Calculated properties

HfWMoC3 (P3m1)
functional: DFT-r2SCAN
volume of the unit cell: 65.81 Å³
number of atoms in the cell: 6

PtHg2 (P4/mmm)
functional: DFT-r2SCAN
volume of the unit cell: 67.02 Å³
number of atoms in the cell: 3